DFT results

- Hf10C9 (C2/c): r²SCAN Hf 5d partial density of states at the Fermi level per eV per Hf atom 0.27, C 2p partial density of states at the Fermi level per eV per C atom 0.099
- SrCa3Pb6Ga2 (R3m): vdW-DF (remark: doubtful) electronic density of states near the Fermi level (within about 0.4 eV) 0.559 states/eV per atom
- ordered Hg0.75Cd0.25S (I-42m), S_Hg defect, 2a site, fractional coordinates 0, 0, 0, growth limit where the defect forms most readily: r2SCAN+rVV10 with HSE06 band edges (remark: further charges may be stable) formation energy (charge +4, Fermi level at VBM) 1.13 eV, formation energy (charge +2, Fermi level at VBM) 0.83 eV, formation energy (charge +1, Fermi level at VBM) 1.06 eV, formation energy (charge 0, Fermi level at VBM) 1.68 eV
- Sr3Pt2O6 (C2/c), T = 300 K: r²SCAN upper cut-off frequency enclosing 50% of the integrated spectral thermal conductivity κ(ω) 58 cm-1, upper cut-off frequency enclosing 90% of the integrated spectral thermal conductivity κ(ω) 157 cm-1